1. CePd4Al8 (space group I4/mmm): r2SCAN (remark: the magnetic order is undecided) net moment 0.00 μB/formula unit
2. InAl3O6 (space group R32): r2SCAN net magnetic moment 0.00 μB per formula unit
3. TlTmTe2 (space group R-3m): HSE06+D3 (remark: 4f moments left out) total magnetic moment 0.00 μB per formula unit
4. Ag2HgSiSe3S (space group Cm): HSE06 net magnetic moment 0.00 μB per formula unit